Simulation summary

BaMg$_{3}$TiN$_{4}$ (space group Cm, #8)
functional: DFT (r2SCAN)
remark: signs depend on the cell's orientation
piezoelectric stress coefficient (e31): -0.10 C/m²
piezoelectric stress coefficient (e32): 0.18 C/m²
piezoelectric stress coefficient (e33): -0.19 C/m²
piezoelectric stress coefficient (e35): -0.07 C/m²

MgCd4S5 (space group I-4)
functional: r2SCAN+rVV10 and r2SCAN
remark: signs depend on the cell's orientation
piezoelectric stress coefficient (e14): 0.28 C/m²
piezoelectric stress coefficient (e15): 0.20 C/m²
piezoelectric stress coefficient (e31): 0.20 C/m²
piezoelectric stress coefficient (e36): 0.27 C/m²

irarsite (IrAsS) (space group P2$_{1}$3, #198)
functional: DFT (r2SCAN)
remark: signs depend on the cell's orientation
piezoelectric stress coefficient (e14): -0.08 C/m²

Ba$_{3}$Sn$_{2}$ (space group P4$_{3}$2$_{1}$2, #96)
functional: DFT (r2SCAN)
remark: signs depend on the cell's orientation
piezoelectric stress coefficient (e14): -0.17 C/m²

ZnBeS$_{2}$ (space group Pmn2$_{1}$, #31)
functional: DFT (r2SCAN)
remark: signs depend on the cell's orientation
piezoelectric stress coefficient (e15): 0.07 C/m²
piezoelectric stress coefficient (e24): 0.02 C/m²
piezoelectric stress coefficient (e31): 0.02 C/m²
piezoelectric stress coefficient (e32): -0.04 C/m²
piezoelectric stress coefficient (e33): -0.02 C/m²

BaSrCaSeO$_{6}$ (space group F-43m, #216)
functional: DFT (r2SCAN)
remark: signs depend on the cell's orientation
piezoelectric stress coefficient (e14): -0.86 C/m²

As$_{2}$Te$_{2}$O$_{9}$ (space group Cc, #9)
functional: DFT (r2SCAN)
remark: signs depend on the cell's orientation
piezoelectric stress coefficient (e11): 0.25 C/m²
piezoelectric stress coefficient (e12): 0.26 C/m²
piezoelectric stress coefficient (e13): 0.13 C/m²
piezoelectric stress coefficient (e15): 0.03 C/m²
piezoelectric stress coefficient (e24): -0.19 C/m²
piezoelectric stress coefficient (e26): -0.13 C/m²

Tl$_{3}$VO$_{4}$ (space group Imm2, #44)
functional: DFT (r2SCAN)
remark: signs depend on the cell's orientation
piezoelectric stress coefficient (e15): -0.11 C/m²
piezoelectric stress coefficient (e24): 0.37 C/m²
piezoelectric stress coefficient (e31): -0.18 C/m²
piezoelectric stress coefficient (e32): 0.08 C/m²
piezoelectric stress coefficient (e33): -0.41 C/m²

ZnIn$_{2}$Se$_{4}$ (space group P-42m, #111)
functional: r2SCAN+rVV10 and r2SCAN
remark: signs depend on the cell's orientation
piezoelectric stress coefficient (e14): 0.25 C/m²
piezoelectric stress coefficient (e36): 0.23 C/m²